Simulation summary

According to PBEsol+DMFT, Y4Co3Zn (space group Pmm2) has a computed energy gap of 0.0 eV.
At the DFT-HSE06 level, Ca6 Mn1 N5 (space group P6₃/mcm) shows a computed energy gap of 2.4 eV.
According to DFT-HSE06, V4O7F5 (space group P1) has a computed energy gap of 2.5 eV.
According to optB88-vdW, rhombohedral diantimony tritelluride ([112̄0]–[11̄00] shear strain: +3.6%) (remark: doubtful: the gap is so narrow that the bands may be crossed or inverted) has a computed energy gap of 0.0 eV. Measurements on unstrained Sb2Te3 (R-3m) find a band gap of 0.3 eV (300 K).
At the DFT-HSE06 level, K4SI2 (space group I4/mmm) shows a computed energy gap of 2.5 eV.
At the DFT-HSE06 level, Ba3Sr2Ti5O15 (space group C2/m) shows a computed energy gap of 3.3 eV. Experiment gives Ba0.6Sr0.4TiO3 (alloy, Pm-3m) an optical gap of 3.1 eV (ceramic, UV-vis absorption).
According to HSEsol, Eu3 In2 P4 (space group Pnnm) has a computed energy gap of 0.3 eV. As measured, it has a band gap of 0.45 eV (orthorhombic, 298 K).
According to DFT-HSE06, Hf1 Rb2 S6 Sc2 (space group C2/m) has a computed energy gap of 2.6 eV.
At the DFT-HSE06 level, As2 Sb1 Y3 (space group P3̄m1) shows a computed energy gap of 0.0 eV.
At the DD-RSH-CAM level, O2 Rb1 Tl1 (space group R3m) (keeping the KTlO₂ lattice) shows a computed energy gap of 3.2 eV.
At the DFT-HSE06 level, Br2 Pt1 Se6 (space group P1̄) shows a computed energy gap of 1.8 eV.
At the PBEsol+DMFT level, Ag1 Co7 Nb3 Ti1 (space group R3m) shows a computed energy gap of 0.0 eV.